First-principles data

Task: estimate the r2SCAN+U result for Pb₅MnSb₂O₁₁ (Cmcm).
Answer: electron band mass 0.29 m_e

Task: estimate the PBEsol+D3(BJ) result for Mg₇In (P6̄m2).
Answer: density of states within about 0.4 eV of the Fermi energy 0.416 states/eV per atom

Q: What does evGW0 give for S₂N₂ (P2₁/c)?
A: The theoretical E_gap is 4.70 eV.

Q: What does r2SCAN give for Ba₂PdPtGa₆ (R3̄m)?
A: The Re εr at 633 nm wavelength is -1.8 and the imaginary part of the dielectric constant at a wavelength of 633 nm is 31.

Q: What does HSE06 give for Bi₄Nb₁₀TcTeO₃₆ (P1̄)?
A: The theoretical E_gap is 2.40 eV.

Task: estimate the r2SCAN+rVV10 result for CdSn₂Cl₆ (C2/m).
Answer: atomic volume 25.1 Å³ per atom

Q: What does r2SCAN with HSE06 band edges give for the point defect Cl_O in Sr₂Ti₃O₈ (C2/m) (4i site, fractional coordinates 0.4, 0, 0.53, growth regime where this defect forms most readily) (remark: further charges may be stable)?
A: The defect formation energy E^f for a mid-gap Fermi level is -0.41 eV.

Task: estimate the r2SCAN+rVV10 shifted to the HSE06 gap result for C18H16B2F8N4 (P-1).
Answer: RI (long-wavelength limit) 1.84, ε∞ 3.40, optical constant n at 589 nm 2.01, optical birefringence (λ → ∞) 0.711, birefringence at 589 nm 1.013 and photon energy at which the direct absorption coefficient reaches 1 μm⁻¹ 2.86 eV